* Pt: MS2 volume of the unit cell (4 atoms) 59.75 Å³, volume per atom 14.94 Å³
* Mg2AgInSe4 (I-42m): DFT (r2SCAN) volume of the unit cell 433.4 Å³, number of atoms in the cell 16